Simulation summary

r2SCAN + SOC run on ThCu2Si2 [I4/mmm] (remark: The undoped crystal's own electrons and holes change the coefficient by 10 μV/K or more up to 10²¹ per cm³ at 300 K, up to 10²¹ at 600 K and up to 10²¹ at 900 K, and the second set's often at heavier doping and lower temperature too. Those values, of which some even have their sign reversed, hang on the overlap, and on giving electrons and holes the same relaxation time. r2SCAN can close a real gap) finished: undoped carriers of each sign (300 K) = 1.8e+21 per cm³, undoped carriers of each sign (600 K) = 1.9e+21 per cm³, undoped carriers of each sign (900 K) = 2e+21 per cm³
r2SCAN + SOC run on BaTeS2 [Imm2] (remark: The undoped crystal's own electrons and holes change the coefficient by 10 μV/K or more up to 10¹⁸ per cm³ at 900 K, and the second set's often at heavier doping and lower temperature too. Those values hang on the gap, and on giving electrons and holes the same relaxation time. r2SCAN usually makes a gap too narrow. HSE06 gives these bands a gap of 1.64 eV) finished: undoped carriers of each sign (600 K) = 2.8e+15 per cm³, undoped carriers of each sign (900 K) = 2e+17 per cm³